At the r2SCAN level, AlGaIrCo (#216) shows an interband ε2 (3 eV) of 11 and an interband ε2 (5 eV) of 6.6.
According to r2SCAN+rVV10 with HSE06 band edges, the Ge_i defect in α-GeTe (#160) (at the allowed chemical potentials that minimize its formation energy) has a formation energy with Fermi level at valence band top (charge -2) of 3.49 eV.
According to r2SCAN+rVV10, the rock salt-structured TaC(001)–K(110) interface has a work of separation of 0.65 J/m², a work of adhesion (at most twice the metal's surface energy) of 0.26 J/m², a contact angle of 0 degrees and a spacing of 2.95 Å.
At the r2SCAN+rVV10 level, the (110) AuLaSe2 surface (#57) (terminated by Se over La, from the bulk band edges) shows a surface electron affinity of 3.6 eV.
According to r2SCAN, CuCsF3 (#140) has a hole mass (in the ab plane) of 3.9 m_e and a hole mass (along c) of 11 m_e.
At the HSE03 level, Ti2TaPd3Ge3 (Amm2) shows a calculated band gap of 0.0 eV.
At the r2SCAN with HSE06 band edges level, the Mo_As defect in Zn4O9As2 (#14) (atomic position 4e: 0.34, 0.5, 0.73) (remark: further charges may be stable) shows a transition level above valence band (+1/0) of 3.00 eV and a transition level below conduction band (+1/0) of 0.80 eV.
According to r2SCAN, Mg2Y2Ca (#63) (remark: metallic, and in good metals electrons carry most of the heat) has a bulk over shear modulus of 1.95, a longitudinal sound speed of 4.51 km/s, a transverse sound speed of 2.49 km/s, a mean sound speed of 2.78 km/s, a Debye temperature of 266 K and a minimum lattice thermal conductivity of 0.55 W/(m K).
According to r2SCAN+rVV10, cubic K2SnCl6(100) grown on cubic PbSe(100) has a work of separation of 0.18 J/m², a shortest distance across of 3.36 Å and an interface dipole of -0.33 eV.
At the r2SCAN level, the (110) Fe13Si2 surface (#2) shows a work function of 4.3 eV.
At the PET-OMat-S (machine-learned potential) level, Al5Ga3N7P (#156) shows a formation energy of -1.0 eV/atom.
At the r2SCAN+rVV10 with HSE06 band edges level, the Ce_In defect in ordered In0.875Al0.125As (#216) (at (0, 0, 0) on Wyckoff site 4a, growth optimized to form this defect) shows a formation energy with Fermi level at valence band top (charge +1) of 1.99 eV and a formation energy with Fermi level at valence band top (charge 0) of 2.17 eV.
According to r2SCAN, SrAu2Si2 (I4/mmm) has a rms displacement at 298 K (Sr, c) of 0.086 Å, a rms displacement at 298 K (Sr, perpendicular to c) of 0.086 Å, a rms displacement at 298 K (Au, c) of 0.103 Å, a rms displacement at 298 K (Au, perpendicular to c) of 0.109 Å, a rms displacement at 298 K (Si, c) of 0.085 Å and a rms displacement at 298 K (Si, perpendicular to c) of 0.091 Å.
At the r2SCAN+U shifted to the HSE06 gap level, KNi2(SeO4)2(OH)·H2O (#8) shows a refractive index at long wavelengths of 1.74, an electronic permittivity of 3.04, a refractive index at 589 nm of 1.77, a birefringence at long wavelengths of 0.038, a birefringence at 589 nm of 0.039 and a Abbe number of 46.
At the r2SCAN level, ZnPtPdLa (#160) shows a nearest neighbours (Pt–Zn) of 2.60 Å, a nearest neighbours (Pd–Zn) of 2.62 Å and a nearest neighbours (La–Pd) of 3.08 Å.
According to r2SCAN, In2Zn2RbF7 (#155) has a hole mass (in the ab plane) of 0.56 m_e and a hole mass (along c) of 1.9 m_e.
According to r2SCAN, In3Rh4Y2 (#64) has an absorption of a small sphere in water (400 to 700 nm) of 18 μm²/μm³ and an absorption of a small sphere in water (700 to 1350 nm) of 5.0 μm²/μm³.
According to r2SCAN, InAg2BSe4 (#82) has a rms displacement along one axis at 298 K (Ag) of 0.186 Å, a rms displacement along one axis at 298 K (In) of 0.123 Å, a rms displacement along one axis at 298 K (B) of 0.110 Å and a rms displacement along one axis at 298 K (Se) of 0.125 Å.
According to r2SCAN, K2ZnN4H8 (#2) has a bulk modulus of 18 GPa.
According to r2SCAN, Sn4Cu2Y3 (#12) has a states at the Fermi level of 0.39 per eV per atom.
At the r2SCAN level, MgYLa3 (#12) shows a mean Bader charge (La) of 0.14 e and a mean Bader charge (Mg) of -0.71 e.
According to r2SCAN+U+rVV10, RbNaFe2Br8 (C2/m) has a Neel temperature of 5.4 K, a mean field temperature of 16 K, a Curie Weiss temperature of -20 K, a magnon bandwidth of 1.9 meV and a fastest magnon speed of 1.6 km/s.
At the r2SCAN level, the Va_O^0 defect in IrBaO3 (#15) (8f site at (0.28, 0.24, 0.74), O-rich conditions) shows a unrelaxed formation energy of 3.46 eV and a change of net moment of 0.0 μB.
At the HSE06+D3(BJ) level, C6H8O4 (P1) (at 4 GPa) shows a calculated band gap of 4.6 eV.